DFT results

DFT-r2SCAN gives NpRh₃Zn₂ (P3̄m1) an energy above hull (E_hull) of 0.0 meV per atom, an energy of cohesion of 4.52 eV per atom, an electronic density of states at the Fermi level N(EF) of 0.48 per eV per atom, a band-structure Sommerfeld coefficient γ_band of 6.78 mJ/(mol K²), a volumetric mass density of 12.12 g cm⁻³ and a formation enthalpy with spin-orbit coupling of -0.589 eV per atom.
DFT-r2SCAN gives NiCu₃Zn₂ (C2/m) an energy above hull (E_hull) of 39 meV per atom, an energy of cohesion of 3.31 eV per atom, an electronic density of states at the Fermi level N(EF) of 0.28 per eV per atom, a band-structure Sommerfeld coefficient γ_band of 3.90 mJ/(mol K²) and a volumetric mass density of 8.88 g cm⁻³.
DFT-r2SCAN gives NpCoC2 (Amm2) an energy above hull (E_hull) of 0.0 meV per atom, an energy of cohesion of 6.30 eV per atom, an electronic density of states at the Fermi level N(EF) of 0.40 per eV per atom, a band-structure Sommerfeld coefficient γ_band of 3.76 mJ/(mol K²), a volumetric mass density of 10.72 g cm⁻³ and a formation enthalpy with spin-orbit coupling of -0.205 eV per atom.
r2SCAN+rVV10 gives Cs₂NaGeSb₂ (Ibam) an energy above hull (E_hull) of 36 meV per atom, an energy of cohesion of 2.53 eV per atom, an electronic density of states at the Fermi level N(EF) of 0.27 per eV per atom, a band-structure Sommerfeld coefficient γ_band of 3.78 mJ/(mol K²), a volumetric mass density of 4.51 g cm⁻³ and a formation enthalpy with spin-orbit coupling of -0.477 eV per atom.
DFT-r2SCAN gives La₂Zn₃Ga₄Al (P4̄m2) an energy above hull (E_hull) of 1 meV per atom, an energy of cohesion of 3.30 eV per atom, an electronic density of states at the Fermi level N(EF) of 0.26 per eV per atom, a band-structure Sommerfeld coefficient γ_band of 6.2 mJ/(mol K²) and a volumetric mass density of 6.59 g cm⁻³.
DFT-r2SCAN predicts that Mg₆AuIn₂ (P6̄2m) has an energy above hull (E_hull) of 0.0 meV per atom, an energy of cohesion of 2.33 eV per atom, an electronic density of states at the Fermi level N(EF) of 0.37 per eV per atom, a band-structure Sommerfeld coefficient γ_band of 7.74 mJ/(mol K²), a volumetric mass density of 4.91 g cm⁻³ and a formation enthalpy with spin-orbit coupling of -0.281 eV per atom.
DFT-r2SCAN predicts that Zr₂Bi (Cmcm) has an energy above hull (E_hull) of 53 meV per atom, an energy of cohesion of 4.92 eV per atom, an electronic density of states at the Fermi level N(EF) of 0.71 per eV per atom, a band-structure Sommerfeld coefficient γ_band of 5.01 mJ/(mol K²), a volumetric mass density of 9.28 g cm⁻³ and a formation enthalpy with spin-orbit coupling of -0.328 eV per atom.
DFT-r2SCAN gives Ti₂InN (R3m) an energy above hull (E_hull) of 25 meV per atom, an energy of cohesion of 5.32 eV per atom, an electronic density of states at the Fermi level N(EF) of 0.55 per eV per atom, a band-structure Sommerfeld coefficient γ_band of 5.16 mJ/(mol K²) and a volumetric mass density of 6.51 g cm⁻³. Measurements on Ti2InN (hexagonal, P63/mmc) find a density of 6.54 g/cm³ (X-ray density).